compound	symmetry	system	functional	remark	result
Ca4MgTe5	R-3m	at 300 K	r2SCAN+rVV10	-	lattice thermal conductivity 3.8 W/(m K); isotopically pure lattice thermal conductivity 3.9 W/(m K); lattice thermal conductivity in 100 nm grains 2.7 W/(m K); lattice thermal diffusivity 2.9 mm²/s; isochoric heat capacity 1.30 MJ/(m³ K); heat capacity weighted anharmonic linewidth percent of frequency 2.6
PtPd5As	P4/mmm	(001) in-plane biaxial strain of +1.5%, no out-of-plane cell relaxation	MACE-MPA-0 (machine-learned potential)	-	energy relative to the unstrained cell 7.005 meV/atom; mean in-plane stress, positive in tension 4.463 GPa
W2C	P-31m	-	LDA (VWN)	-	density of states within about 0.2 eV of the Fermi level 0.578 states/eV per atom
Co3Al3Si	R-3m	-	r2SCAN meta-GGA	-	computed band gap 0.0 eV
Na3Sr3AlAs4	P63mc	-	r2SCAN + spin-orbit coupling	-	valence split off energy 0.25 eV; valence spin splitting 0.00 meV; valence spin splitting coefficient α 0.10 eV Å; conduction spin splitting 0.00 meV
sapphire (Al2O3)	-	carbon at the oxygen position neighboring a copper interstitial	r2SCAN meta-GGA	the host may rearrange around C_O–Cu_i(-3); the host may rearrange around Cu_i(-1); a level of C_O–Cu_i may be missing	binding energy (positive if they attract) (C_O(-2) + Cu_i(-1) → C_O–Cu_i(-3)) 0.94 eV
CuAuGa2O4	P-6m2	-	r2SCAN meta-GGA	-	mean phonon frequency (Cu) 165 cm-1; mean phonon frequency (Au) 106 cm-1; mean phonon frequency (Ga) 235 cm-1; mean phonon frequency (O) 486 cm-1
Cu7Te	Fm-3m	-	GFN1-xTB (tight binding)	-	lowest optical phonon at the zone centre (negative if imaginary) 55.61 cm⁻¹
ScMgZr2C	P4/mmm	-	r2SCAN meta-GGA	-	mean Bader charge (Sc) 1.38 e; mean Bader charge (Mg) 1.09 e; mean Bader charge (Zr) 0.08 e; mean Bader charge (C) -2.62 e
Sr4Pd3Ag	Pmm2	-	r2SCAN meta-GGA	-	resistivity times mean free path along worst axis 31.7 ×10⁻¹⁶ Ω m²
ScTiB4	Immm	-	r2SCAN meta-GGA	-	mean Bader basin volume (Sc) 8.8 Å³; mean Bader basin volume (Ti) 9.0 Å³; mean Bader basin volume (B) 9.4 Å³
Rb2Ho2HfS6	C2/m	-	HSE06 hybrid DFT	4f levels left out	computed band gap 2.9 eV
La2GaGe3	Pmm2	-	r2SCAN meta-GGA	-	wavelength (dip in reflectance) 420 nm; reflectance (dip in reflectance) 44 %
Ca5Pt2Au2	Cmce	-	r2SCAN meta-GGA	-	states at the Fermi level 0.47 per eV per atom
La2InBi4	P-4m2	-	r2SCAN+rVV10	-	shear modulus 26 GPa; Young's modulus 66 GPa
zinc-blende ZnS	F-43m	aluminum at the zinc position neighboring sodium at the zinc position	r2SCAN meta-GGA	-	lowest energy found relative to the nearest pair (charge 0, 5.39 Å apart) 0.18 eV
Rb6MnCl8	Fm-3m	-	r2SCAN+U+rVV10	-	volume 35 Å³/atom
Ti2TaAg	P4/mmm	-	r2SCAN meta-GGA	-	states at Fermi level with spin-orbit coupling 0.70 per eV per atom
Rb2Mg2S3	C2/m	-	r2SCAN meta-GGA	-	volume 28 Å³/atom
NiRhPt2	P4/mmm	-	r2SCAN meta-GGA	-	plasma frequency 7.00 eV; rms Fermi velocity 4.62 ×10⁵ m/s; resistivity times mean free path 5.69 ×10⁻¹⁶ Ω m²; lowest plasma frequency 6.38 eV; highest plasma frequency 7.28 eV; resistivity times mean free path along best axis 5.36 ×10⁻¹⁶ Ω m²
BaAuSb	P-6m2	-	r2SCAN+rVV10	-	wavelength (dip in reflectance) 420 nm; reflectance (dip in reflectance) 35 %
ordered MgTe0.25Se0.75	R3m	(11-20) face	r2SCAN+rVV10	-	surface energy 0.6 J/m2
chalcopyrite LiAlTe2	-	-	r2SCAN+rVV10	-	rms displacement at 298 K (Li, c) 0.179 Å; rms displacement at 298 K (Li, perpendicular to c) 0.161 Å; rms displacement at 298 K (Al, c) 0.119 Å; rms displacement at 298 K (Al, perpendicular to c) 0.124 Å; rms displacement at 298 K (Te, c) 0.131 Å; rms displacement at 298 K (Te, perpendicular to c) 0.125 Å
Hf2WAu	P4/mmm	-	r2SCAN meta-GGA	-	field gradient Vzz (Hf) 6.11 ×10²¹ V/m²; field gradient's asymmetry (Hf) 0.00; quadrupole coupling size (Hf) 498 MHz; highest NQR line (Hf) 107 MHz; field gradient Vzz (W) 28.7 ×10²¹ V/m²; field gradient's asymmetry (W) 0.00
Zn2ZrS4	Pm	-	r2SCAN+rVV10	-	formation energy -1.3 eV/atom
KCe2S4	Pnma	-	r2SCAN+rVV10	-	mean Bader basin volume (K) 20.6 Å³; mean Bader basin volume (Ce) 19.5 Å³; mean Bader basin volume (S) 31.8 Å³
Ba3CuSb2O9	C2/m	-	r2SCAN meta-GGA	has imaginary modes; without LO-TO splitting	highest zone-center phonon 706 cm-1
Y4S3	R-3m	-	r2SCAN+rVV10	-	plasma frequency 2.53 eV; rms Fermi velocity 4.01 ×10⁵ m/s; resistivity times mean free path 32.3 ×10⁻¹⁶ Ω m²; lowest plasma frequency 1.93 eV; highest plasma frequency 2.78 eV; resistivity times mean free path along best axis 27.1 ×10⁻¹⁶ Ω m²
AcSc14Te15	P63/mcm	-	r2SCAN+rVV10	-	formation energy -1.3 eV/atom
BaPd4As2	Cmmm	-	r2SCAN meta-GGA	-	states at the Fermi level per eV per atom of its element (Ba 5d) 0.35; states at the Fermi level per eV per atom of its element (Pd 4d) 0.39; states at the Fermi level per eV per atom of its element (As 4s) 0.039; states at the Fermi level per eV per atom of its element (As 4p) 0.64
Mg2CoRuGe2	Ibam	-	r2SCAN meta-GGA	-	elastic constant (C11) 199 GPa; elastic constant (C12) 71.7 GPa; elastic constant (C13) 46.5 GPa; elastic constant (C22) 171 GPa; elastic constant (C23) 69.5 GPa; elastic constant (C33) 165 GPa
InAsS3	Pnma	iron at the arsenic position	r2SCAN+rVV10 with HSE06 band edges	-	unpaired electrons (charge +2) 3; unpaired electrons (charge +1) 4; unpaired electrons (charge 0) 5; unpaired electrons (charge -1) 4